First-principles data

B2Al5As4Sb3 (R3m)
functional: DFT-PBEsol
volume of the unit cell (hexagonal axes): 949.6 Å³
number of atoms in the cell: 42

NbTi5 (P6/mmm)
functional: MS0
volume of the unit cell (6 atoms): 103.4 Å³

PbGe7 (Pmm2)
functional: GFN1-xTB (tight binding)
volume of the unit cell (8 atoms): 209.0 Å³

dibarium titanate (Ba2TiO4) (Fmm2)
functional: DFT-PBEsol
volume of the unit cell: 418.9 Å³
number of atoms in the cell: 28

Pd2Ag2Al (I4/mmm)
functional: PET-OMAD-S (machine-learned potential)
volume of the unit cell (10 atoms): 151.2 Å³

SnZnBeGeP4 (I-4)
functional: DFT-r2SCAN
volume of the unit cell (16 atoms): 317.9 Å³

ordered Ga0.5Al0.5Sb (Cm)
functional: DFT-PBEsol
volume of the unit cell: 463.3 Å³
number of atoms in the cell: 16

Ag2MgGeSe4 (Fmm2)
functional: PET-MAD-S 1.6 (machine-learned potential)
volume of the unit cell: 827.1 Å³
number of atoms in the cell: 32
volume per atom: 25.85 Å³

rhombohedral AlLiK2F6 (R-3m)
functional: DFT-r2SCAN
volume of the unit cell (hexagonal axes): 741.6 Å³
number of formula units Z: 6

CeRu2CP (Cmcm)
functional: DFT-PBEsol
volume of the unit cell (20 atoms): 292.9 Å³

Sc3AlN4 (R-3m)
functional: PET-MAD-S 1.6 (machine-learned potential)
volume of the unit cell (hexagonal axes): 252.1 Å³
number of formula units Z: 3

paramontroseite vanadium(IV) oxide
functional: HSE12s
volume of the unit cell: 127.6 Å³
number of formula units Z: 4
volume per atom: 10.63 Å³

α′-V2NaO5
functional: MACE-MPA-0 (machine-learned potential)
volume of the unit cell (16 atoms): 215.2 Å³

CsW(PO4)2 (C2/m)
functional: r2SCAN+U
volume of the unit cell: 388.6 Å³
number of formula units Z: 2

wurtz-stannite CZSiS
functional: DFT-PBEsol
volume of the unit cell (16 atoms): 282.7 Å³
volume per atom: 17.67 Å³

BiSc2Se (P6_3/mmc)
functional: DFT-r2SCAN
volume of the unit cell (8 atoms): 188.8 Å³

MgBa2S2Br2 (I4/mmm)
functional: r2SCAN0
volume of the unit cell: 407.4 Å³
number of atoms in the cell: 14

B2 rhodium aluminide
functional: DFT-PBEsol
volume of the unit cell (Z = 1): 26.27 Å³

IrRu3La2Ge4 (P-4m2)
functional: DFT-r2SCAN
volume of the unit cell: 188.0 Å³
number of atoms in the cell: 10
volume per atom: 18.80 Å³

VTaN2 (P3m1)
functional: DFT-PBE
volume of the unit cell (4 atoms): 47.62 Å³
volume per atom: 11.90 Å³

CdCoO2 (P4/mmm)
functional: vdW-DF2
volume of the unit cell (4 atoms): 50.82 Å³
volume per atom: 12.71 Å³

Ge2SeTe (P2_1/m)
functional: r2SCAN+rVV10
volume of the unit cell: 417.1 Å³
number of formula units Z: 4
volume per atom: 26.07 Å³

MnBe3 (Pm-3m)
functional: DFT-r2SCAN
volume of the unit cell (4 atoms): 34.68 Å³

HgSr3O (Pm-3m)
functional: r2SCAN+rVV10
volume of the unit cell (5 atoms): 134.9 Å³
volume per atom: 26.99 Å³